At the SevenNet-l3i5 (machine-learned potential) level, CoNi₂Ru in C2/m, No. 12 shows a unit cell volume (Z = 2) of 92.86 Å³.

At the r2SCAN+rVV10 level, In₃S₂Se in Cmcm, No. 63 shows a unit cell volume (48 atoms) of 1321 Å³ and a volume per atom of 27.52 Å³.